Simulation summary

| formula | space group | case | theory | remark | theoretical optical gap [eV] | measured |
|---|---|---|---|---|---|---|
| weissbergite (thallium antimony disulfide) | P-1, #2 | lattice parameters and atomic positions from r2SCAN+rVV10 | G0W0 and the Wannier-Mott model, for the lowest exciton, which may be dark or indirect | with the binding by the Wannier–Mott model | 2.11 | band gap 1.67 eV (direct) |